Fe6CoRu in R-3m; DFT (r2SCAN); CIE 1976 lightness: 81; a*: 0.00; b* value: 5; CIELAB chroma C*: 5
BSe in R-3m, +0.8% biaxial strain in the (0001) plane; r²SCAN+D3(BJ) (remark: without LO-TO splitting); highest phonon wavenumber at q = 0 (without LO–TO splitting): 1042 cm-1
SbB2O3F3 in P-1; rev-vdW-DF2; ΔE_f: -2.42 eV atom⁻¹
LiDyGe in P-62m, electrons; r²SCAN+SOC (remark: The undoped crystal's own electrons and holes change the coefficient by 10 μV/K or more up to 10¹⁹ per cm³ at 300 K, up to 10²⁰ at 600 K and up to 10²⁰ at 900 K, and the second set's often at heavier doping and lower temperature too. Those values hang on the overlap, and on giving electrons and holes the same relaxation time. r2SCAN can close a real gap. In the DFT code and without spin-orbit coupling, HSE06 gives these bands no gap); absolute Seebeck coefficient S(T = 300 K) at doping level N = 1e+18 cm⁻³: -42 uV/K; absolute Seebeck coefficient S(T = 300 K) at doping level N = 1e+19 cm⁻³: -46 uV/K; absolute Seebeck coefficient S(T = 300 K) at doping level N = 1e+20 cm⁻³: -50 uV/K; absolute Seebeck coefficient S(T = 300 K) at doping level N = 1e+21 cm⁻³: -12 uV/K